| Formula | Symmetry | Functional | Result |
|---|---|---|---|
| PbAl9P9Te2S36 | P1 | r2SCAN+rVV10 | unit cell volume (Z = 1) 1434 Å³; volume per atom 25.16 Å³ |
| cuspidine-type Ga2Gd4O9 | - | r²SCAN | unit cell volume 868.8 Å³; number of atoms in the cell 60 |
| TlNO3 (thallium(I) nitrate) | Pnma, No. 62 | PBEsol | unit cell volume 313.2 Å³; number of atoms in the cell 20; volume per atom 15.66 Å³ |
| AuCeFrSe3 | Cmcm, No. 63 | r2SCAN+rVV10 | unit cell volume 734.6 Å³; number of formula units Z 4 |